Simulation summary

Q: What does r2SCAN+rVV10 give for CuPN2 in I-42d?
A: The density is 5.35 g/cm³, the energy above competing phases is -14 meV/atom and the cohesive energy is 4.64 eV/atom.

Task: estimate the r2SCAN+rVV10 result for amorphous Zr40Hf39Al21 oxynitride with 7% N (remark: a learned potential made the glass).
Answer: density 6.83 g/cm³

Q: What does DFT (r2SCAN) give for Ag2CaO4 in I41/a, no. 88?
A: The density is 5.99 g/cm³, the energy above competing phases is -61 meV/atom and the cohesive energy is 3.85 eV/atom.

Q: What does r2SCAN+rVV10 give for Mg₀.₃₉Al₀.₃₅Si₀.₂₆O₁.₄₄ glass (remark: a learned potential made the glass)?
A: The density is 2.91 g/cm³.

Q: What does r2SCAN+D3(BJ) give for NOClF4 in I4cm (at 4.5 GPa)?
A: The density is 2.754 g/cm³, the mean distance to the nearest neighbour is 1.585 Å, the shortest distance from Cl to its first shell of neighbours is 1.731 Å, the longest distance from Cl to its first shell of neighbours is 1.875 Å and the change in volume is -12.68 %.

Q: What does DFT (r2SCAN) give for Ir7Mg4La23 in P63mc, no. 186?
A: The density is 7.35 g/cm³, the energy above competing phases is -7 meV/atom, the cohesive energy is 4.82 eV/atom and the states at Fermi level is 0.98 per eV per atom.

Q: What does DFT (r2SCAN) give for a-Co0.81Zr0.19 (remark: a learned potential made the glass)?
A: The density is 8.32 g/cm³.

Task: estimate the DFT (r2SCAN) result for dysprosium stannate (Dy2Sn2O7) in Fd-3m, no. 227.
Answer: density 8.00 g/cm³ and energy above competing phases -71 meV/atom

Task: estimate the DFT (r2SCAN) result for HfScAcO5 in Fdd2, no. 43.
Answer: density 7.85 g/cm³ and cohesive energy 7.29 eV/atom

Q: What does DFT (r2SCAN) give for Zn2Ti2C in R-3m, no. 166?
A: The density is 5.666 g/cm³, the mean distance to the nearest neighbour is 2.335 Å, the lattice constant a is 3.018 Å, the lattice constant c is 26.59 Å and the mean distance from the Zn site to its 13 nearest neighbours is 2.934 Å.

Task: estimate the DFT (r2SCAN) result for Ni2CaP2 in I4/mmm, no. 139.
Answer: density 5.17 g/cm³, energy above competing phases -43 meV/atom, cohesive energy 4.56 eV/atom and states at Fermi level 0.41 per eV per atom

Q: What does DFT (r2SCAN) give for TcPbO3 in Imma, no. 74?
A: The density is 9.29 g/cm³, the energy above competing phases is 11 meV/atom and the cohesive energy is 5.01 eV/atom.

Q: What does DFT (r2SCAN) give for La7B in P2/m, no. 10?
A: The density is 5.97 g/cm³, the cohesive energy is 4.31 eV/atom and the states at Fermi level is 0.87 per eV per atom.

Q: What does DFT (r2SCAN) give for yttrium oxide (Y2O3) in C2/m, no. 12?
A: The density is 5.541 g/cm³, the mean distance to the nearest neighbour is 2.270 Å and the mean distance from Y to its 7 nearest neighbours is 2.373 Å.
In the lab, Y2O3 (Ia-3) shows a density of 5.055 g/cm³ (single crystal, 207 K).

Task: estimate the DFT (r2SCAN) result for Zr4TiC4 in I4/m.
Answer: density 6.076 g/cm³, mean distance to the nearest neighbour 2.215 Å, lattice constant a 7.321 Å, lattice constant c 4.699 Å and mean distance from the Ti site to its 4 nearest neighbours 2.234 Å

Task: estimate the DFT (r2SCAN) result for silver indium telluride (AgInTe2) in I-42m, no. 121.
Answer: density 5.655 g/cm³, mean distance to the nearest neighbour 2.685 Å, lattice constant a 6.362 Å, lattice constant c 13.87 Å and mean distance from Ag to its 3 nearest neighbours 2.688 Å
In experiments on AgInTe2 (chalcopyrite, I-42d), the density is 6.12 g/cm³ (X-ray).

Task: estimate the r2SCAN+D3(BJ) result for germanium monohydride (GeH) in R-3m, no. 166.
Answer: density 3.727 g/cm³, mean distance to the nearest neighbour 1.531 Å, lattice constant a 4.025 Å and mean distance from the Ge site to its first shell of neighbours 1.531 Å

Q: What does r2SCAN+rVV10 give for Zn2InPN4 in Pmn21?
A: The density is 6.05 g/cm³, the energy above competing phases is -25 meV/atom and the cohesive energy is 4.11 eV/atom.

Q: What does DFT (r2SCAN) give for α-cesium lead chloride?
A: The density is 4.055 g/cm³, the mean distance to the nearest neighbour is 3.073 Å, the lattice constant a is 5.676 Å and the mean distance from the Cl site to its 2 nearest neighbours is 2.838 Å.
Experiment gives CsPbCl3 (Pm-3m) a density of 4.168 g/cm³ (cubic perovskite, 323 K, X-ray) and a = 5.61 Å (cubic perovskite).

Q: What does r2SCAN+U+rVV10 give for GaMnO3F in Imma, no. 74?
A: The density is 5.46 g/cm³ and the energy above competing phases is 50 meV/atom.

Task: estimate the r2SCAN+U result for FeLi2O3 in C2/m, no. 12.
Answer: density 3.80 g/cm³ and energy above competing phases 1 meV/atom

Task: estimate the r2SCAN+U result for Co3Mn7O11 in P21.
Answer: density 4.80 g/cm³ and energy above competing phases 101 meV/atom

Task: estimate the DFT (r2SCAN) result for IrCu3Al4 in P4/mmm.
Answer: density 7.812 g/cm³, mean distance to the nearest neighbour 2.560 Å, lattice constant a 2.992 Å, lattice constant c 11.65 Å and mean distance from the Ir site to its 8 nearest neighbours 2.589 Å

Task: estimate the r2SCAN+rVV10 result for Pb2Pd3Sb in P63/mmc, no. 194.
Answer: density 11.21 g/cm³, energy above competing phases 18 meV/atom, cohesive energy 4.06 eV/atom and states at Fermi level 0.45 per eV per atom